Calculated properties

SmZn5 (P6/mmm) by r²SCAN -> ρ (I ∥ a) at 300 K 28 uOhm cm, resistivity parallel to c at 300 K 17 uOhm cm
TaW (Cmmm) by r²SCAN -> ρ (I ∥ a) at 300 K 7.7 uOhm cm, resistivity ρ_b at T = 300 K 7.5 uOhm cm, resistivity parallel to c at 300 K 7.5 uOhm cm
Pd5TlAs (P4/mmm) by PBEsol+SOC -> ρ (I ∥ a) at 300 K 16 uOhm cm, resistivity parallel to c at 300 K 10 uOhm cm
Ba2PtIrN2 (Pmmm) by r²SCAN -> ρ (I ∥ a) at 300 K 3.5 uOhm cm, resistivity ρ_b at T = 300 K 4.1 uOhm cm, resistivity parallel to c at 300 K 40 uOhm cm
HfAuGa (P-6m2) by r²SCAN -> ρ (I ∥ a) at 300 K 44 uOhm cm, resistivity parallel to c at 300 K 89 uOhm cm
Ca2Pt2Cd (Immm) by r²SCAN -> ρ (I ∥ a) at 300 K 8.8 uOhm cm, resistivity ρ_b at T = 300 K 10 uOhm cm, resistivity parallel to c at 300 K 14 uOhm cm
RhGa3 (Cmcm) by r²SCAN -> ρ (I ∥ a) at 300 K 53 uOhm cm, resistivity ρ_b at T = 300 K 29 uOhm cm, resistivity parallel to c at 300 K 28 uOhm cm
ScGe2 (Cmcm) by r²SCAN -> ρ (I ∥ a) at 300 K 19 uOhm cm, resistivity ρ_b at T = 300 K 33 uOhm cm, resistivity parallel to c at 300 K 14 uOhm cm